Simulation summary

1. In2 Mg2 Se3 Te2 [C2, monoclinic]: HSE06+D3 unit cell volume (Z = 2) 523.6 Å³
2. pyrite-type PtP<sub>2</sub>: HSE unit cell volume 184.7 Å³, number of atoms in the cell 12, volume per atom 15.39 Å³